MgZn2S2Se (space group I4mm) | DFT-PBEsol | enthalpy of formation: -0.8 eV atom⁻¹
Ti2VCu (space group P4_2/mmc) | optB88-vdW | enthalpy of formation: 0.0 eV atom⁻¹
HgCdBr3 (space group C2/m) | r²SCAN+rVV10 | enthalpy of formation: -0.8 eV atom⁻¹
CaSnF6 (space group R-3) | DFT-r2SCAN | enthalpy of formation: -3.3 eV atom⁻¹
LiGeS (space group P-3m1) | DFT-r2SCAN | enthalpy of formation: -0.9 eV atom⁻¹
Ta3NbAsBi3 (space group Cm) | DFT-r2SCAN | enthalpy of formation: 0.2 eV atom⁻¹
hexagonal dinickel phosphide | DFT-PBEsol | enthalpy of formation: -0.6 eV atom⁻¹ [experiment: formation enthalpy -44.17 kcal/mol, or -0.6385 eV/atom (298 K)]
brannerite-type magnesium metavanadate (space group C2/m) | BEEF-vdW, with its ensemble's spread | enthalpy of formation: -2.5 eV atom⁻¹ [experiment: formation enthalpy -2202 kJ/mol (298 K)]
TiMo4S8Se2 (space group Cm), 2D sheet, number of layers: 1 | r²SCAN+D3(BJ) | enthalpy of formation: -1.0 eV atom⁻¹
Sr2Pt8Ge (space group Amm2) | DFT-r2SCAN | enthalpy of formation: -0.7 eV atom⁻¹
Sr2MgTe3 (space group P-3m1), P3m1 ordering, 17% unlike pairs | DFT (LDA) (remark: doubtful: it includes the strain energy of another functional's geometry) | enthalpy of formation: -1.4 eV atom⁻¹
Rb3LuP2 (space group Ibam) | r²SCAN+rVV10 | enthalpy of formation: -0.8 eV atom⁻¹